Calculated properties

Compound	Symmetry	Theory	Result
GdCu4Au intermetallic	F-43m	DFT (r2SCAN)	energy above hull 0.0 meV/atom; cohesive energy 4.15 eV/atom; states at Fermi level 0.49 per eV per atom; unenhanced Sommerfeld coefficient 6.90 mJ/(mol K²); density 11.31 g/cm³
cadmium beryllium selenide CdBeSe2	I-42d	DFT (r2SCAN)	vibrational entropy (50 K) 17.6 J/(mol K); vibrational entropy (100 K) 47.2 J/(mol K); vibrational entropy (200 K) 94.8 J/(mol K); vibrational entropy (298 K) 128.4 J/(mol K); vibrational entropy (600 K) 193.6 J/(mol K); vibrational entropy (1000 K) 243.6 J/(mol K)